Calculated properties

Y₃CuSnS₇ (space group P6₃), +2% biaxial strain in the (0001) plane by r²SCAN → ΔE vs. the undeformed cell 4.988 meV/atom, mean in-plane normal stress in the tension-positive convention 1.823 GPa
Ba3SrO4 (space group Pm-3m), +3% shear strain between [110] and [001] by LDA → ΔE vs. the undeformed cell 2.109 meV/atom, shearing stress 1.164 GPa
ordered Ge₀.₅Si₀.₅C (space group P6̄m2), -1% uniaxial strain along [11-20] by r²SCAN+rVV10 → ΔE vs. the undeformed cell 2.214 meV/atom, uniaxial normal stress (compression negative) -4.537 GPa
CsPrCdSe₃ (space group Cmcm), -2% biaxial strain in the (001) plane by GGA-PBEsol (remark: doubtful) → ΔE vs. the undeformed cell 4.391 meV/atom